| Crystal | Symmetry | Case | Functional | Remark | Result | observed |
|---|---|---|---|---|---|---|
| cubic Cr8Ru16CuAl7 | Fm-3m | - | r²SCAN | - | ρ_calc 9.09 g/cm3; energy relative to competing phases 50 meV/atom; cohesive energy (E_coh) 5.20 eV per atom; DOS at E_F 0.96 per eV per atom | - |
| tetragonal LiPbInO4 | P4322 | - | r2SCAN+rVV10 | - | ρ_calc 6.97 g/cm3; energy relative to competing phases 21 meV/atom; cohesive energy (E_coh) 4.26 eV per atom | - |
| Bi12BO20 | I23 | - | r²SCAN | - | ρ_calc 9.31 g/cm3; energy relative to competing phases 42 meV/atom; cohesive energy (E_coh) 4.08 eV per atom; DOS at E_F 0.30 per eV per atom | - |
| glassy SiO2–ZnO (89 mol% SiO2, 11 mol% ZnO) | - | - | r2SCAN+rVV10 | a learned potential made the glass | volumetric mass density 2.412 g/cm3; Young modulus 56.206 GPa; average cation coordination 3.908; average nearest-neighbor bond length 1.645 Å; formation energy per atom -2.839 eV per atom | - |
| rhombohedral Ga2SnBr6 | R3 | - | r2SCAN+rVV10 | - | ρ_calc 4.20 g/cm3; energy relative to competing phases 4 meV/atom; cohesive energy (E_coh) 2.88 eV per atom | - |
| VIr5 | Cmmm | - | r²SCAN | - | ρ_calc 20.07 g/cm3; energy relative to competing phases 15 meV/atom; cohesive energy (E_coh) 7.07 eV per atom; DOS at E_F 0.57 per eV per atom | - |
| orthorhombic Ba5O4Te | Cmmm | - | r²SCAN | - | ρ_calc 5.38 g/cm3; cohesive energy (E_coh) 5.00 eV per atom | - |
| orthorhombic CdMnHf2O7 | Cmcm | - | r²SCAN | - | ρ_calc 8.66 g/cm3; energy relative to competing phases 18 meV/atom; cohesive energy (E_coh) 6.22 eV per atom | - |
| Hf2Os3Si | P63/mmc | - | r²SCAN | - | ρ_calc 16.55 g/cm3; energy relative to competing phases 165 meV/atom; cohesive energy (E_coh) 7.50 eV per atom; DOS at E_F 0.91 per eV per atom | - |
| SrMgAu5 | I-4m2 | - | r²SCAN | - | ρ_calc 12.89 g/cm3; energy relative to competing phases -3 meV/atom; cohesive energy (E_coh) 3.52 eV per atom; DOS at E_F 0.33 per eV per atom | - |
| hexagonal HfAl2 | P6/mmm | - | r²SCAN | - | ρ_calc 7.385 g/cm3; mean nearest-neighbour distance 2.691 Å; average distance between Al and its 3 nearest neighbours 2.546 Å | HfAl2 (P63/mmc): density 7.532 g/cm³ (X-ray) |
| LiAg3Te2 | P21/c | - | r²SCAN | - | ρ_calc 7.10 g/cm3; energy relative to competing phases 53 meV/atom; cohesive energy (E_coh) 2.77 eV per atom | - |
| HfZrNi4Si4 | Cmme | 2 + 2 superlattice | r²SCAN | - | ρ_calc 7.623 g/cm3; mean nearest-neighbour distance 2.374 Å; lattice parameter a 5.288 Å; lattice parameter b 9.613 Å; lattice constant c 10.57 Å; average distance between Hf and its 16 nearest neighbours 2.961 Å | - |
| monoclinic In2Pb | C2/m | - | GGA-PBEsol | - | ρ_calc 8.881 g/cm3; mean nearest-neighbour distance 3.301 Å; lattice parameter a 10.59 Å; lattice parameter b 4.673 Å; lattice constant c 6.888 Å; β (conventional cell) 106.6 ° | - |
| TiZrWN3 | P-6 | - | r²SCAN | - | ρ_calc 9.489 g/cm3; mean nearest-neighbour distance 2.186 Å; lattice parameter a 5.107 Å; lattice constant c 2.828 Å; average distance from the Zr site to its 6 nearest neighbors 2.281 Å | - |
| tetragonal La2Ag3In4Al | P-4m2 | - | r²SCAN | - | ρ_calc 7.44 g/cm3 | - |
| Ba5GeN2 | Pm | no spin | r²SCAN | - | ρ_calc 4.65 g/cm3; cohesive energy (E_coh) 3.56 eV per atom; DOS at E_F 0.469 per eV per atom | - |
| Si3B4O12 | Fdd2 | - | r2SCAN+rVV10 | - | ρ_calc 2.19 g/cm3; energy relative to competing phases 50 meV/atom; cohesive energy (E_coh) 6.61 eV per atom | - |
| tetragonal Sm16Zn7AlSb32 | I-42m | - | r2SCAN+rVV10 | - | ρ_calc 7.51 g/cm3; energy relative to competing phases 4 meV/atom; DOS at E_F 0.30 per eV per atom | - |
| Cu9(PO4)8 | P-1 | - | r²SCAN | - | ρ_calc 3.80 g/cm3 | - |
| orthorhombic ordered ZnSe0.75S0.25 | Pmm2 | - | r2SCAN+rVV10 | - | ρ_calc 5.09 g/cm3; energy relative to competing phases 6 meV/atom; cohesive energy (E_coh) 3.10 eV per atom | - |
| wurtzite BeS | P63mc | - | r²SCAN | - | ρ_calc 2.36 g/cm3; energy relative to competing phases 8 meV/atom; cohesive energy (E_coh) 4.59 eV per atom | BeS (F-43m): cohesive energy 200 kcal/mol (four-coordinate structure); BeS (ZnS type, F-43m): density 2.36 g/cm³ |
| SrTl2 | P63/mmc | - | r²SCAN | - | ρ_calc 8.74 g/cm3; energy relative to competing phases -48 meV/atom; cohesive energy (E_coh) 2.43 eV per atom; DOS at E_F 0.18 per eV per atom | - |
| Ga2SeS | P-3m1 | - | r2SCAN+rVV10 | - | ρ_calc 4.51 g/cm3; energy relative to competing phases 11 meV/atom; cohesive energy (E_coh) 3.67 eV per atom | - |
| amorphous Zr39Hf37La24 oxynitride with 29% N | - | - | r2SCAN+rVV10 | a learned potential made the glass | volumetric mass density 7.257 g/cm3; Young modulus 119.915 GPa; average cation coordination 6.186; average nearest-neighbor bond length 2.239 Å; formation energy per atom -3.088 eV per atom | - |
| rhombohedral Lu3HfN4 | R-3m | - | r²SCAN | - | ρ_calc 12.37 g/cm3; energy relative to competing phases 11 meV/atom; cohesive energy (E_coh) 6.87 eV per atom; DOS at E_F 0.14 per eV per atom | - |
| monoclinic ZnNi4O5 | C2/m | - | r2SCAN+U | - | ρ_calc 6.81 g/cm3 | - |
| Nb4VN6 | P-6c2 | - | r²SCAN | - | ρ_calc 7.09 g/cm3; energy relative to competing phases 13 meV/atom; cohesive energy (E_coh) 6.64 eV per atom; DOS at E_F 0.22 per eV per atom | - |
| a-Cu57Y43 (at.%) | - | - | r²SCAN | a learned potential made the glass | volumetric mass density 6.120 g/cm3; formation energy per atom -0.158 eV per atom | - |
| monoclinic MgZn2Te3 | Cc | - | r²SCAN | - | ρ_calc 4.92 g/cm3; energy relative to competing phases 13 meV/atom; cohesive energy (E_coh) 2.63 eV per atom | - |
| glassy In2O3-Ga2O3 (molar ratio 81:19) | - | - | r2SCAN+rVV10 | a learned potential made the glass | density d 6.66 g/cm3 | - |
| triclinic InAlSi2S6 | P1 | - | r²SCAN | - | ρ_calc 2.82 g/cm3; energy relative to competing phases 18 meV/atom; cohesive energy (E_coh) 4.15 eV per atom | - |